formula & symmetry & system & functional & result \\
\hline
RbErO2 & R-3m & holes & DFT-HSE06 & thermopower at 600 K for a doping level of 1e+18 cm⁻³ 840 uV/K; thermopower at 600 K for a doping level of 1e+19 cm⁻³ 642 uV/K; thermopower at 600 K for a doping level of 1e+20 cm⁻³ 444 uV/K; thermopower at 600 K for a doping level of 1e+21 cm⁻³ 249 uV/K \\
CCr$_2$Mn & Cmcm, orthorhombic & - & r2SCAN+SOC & Cr orbital moment for magnetization along the b axis -0.005 μB \\
In3GaP4 & I-42m & - & DFT-r2SCAN & V/N 24.2 Å³/atom \\
Ra2YbSnO6 & Fm-3m & - & DFT-r2SCAN & electronic density of states at the Fermi level N(E$_{F}$) 0.30 per eV per atom \\
V$_{2}$B & I4/mcm & - & DFT-r2SCAN & G 208 GPa; Young's modulus 490 GPa; Poisson's ratio σ 0.18; density ρ 6.00 g cm⁻³; incompressibility K 255 GPa; universal anisotropy factor A$_{U}$ 0.13 \\
Sc6InAl5 & Immm & - & DFT-r2SCAN & Sc 3d partial density of states at the Fermi level per eV per Sc atom 0.57; In 5s partial density of states at the Fermi level per eV per In atom 0.018; In 5p partial density of states at the Fermi level per eV per In atom 0.084; Al 3p partial density of states at the Fermi level per eV per Al atom 0.097 \\
Rb6SnBr8 & R-3 & - & r2SCAN+rVV10 & Rb 4p orbital occupancy per atom 6.0; Rb 4p-band center vs. VBM (occupied states) -9.91 eV; Sn 5s orbital occupancy per atom 1.9; Sn 5s-band center vs. VBM (occupied states) -4.71 eV; Sn 5p orbital occupancy per atom 1.5; Br 4p orbital occupancy per atom 5.7 \\
CaRh2Al2 & P4/mbm & (100) surface, 11.1 Å film & BEEF-vdW & specific surface energy 1.74 J m⁻² \\